Computed values

triclinic Li4SiGeS6 [P1] | DFT-PBEsol | unit cell volume 234.4 Å³ | number of formula units Z 1
monoclinic Ta5W3N6 [C2/m] | DFT-HSE06 | cell volume V (Z = 2) 316.1 Å³
monoclinic KLi2AgP2O7 [C2/c] | r²SCAN+rVV10 | unit cell volume 669.2 Å³ | number of formula units Z 4
Ba2Ti2SiO8 [Pna21] | DFT-r2SCAN | unit cell volume 808.1 Å³ | number of formula units Z 4 | volume per atom 15.54 Å³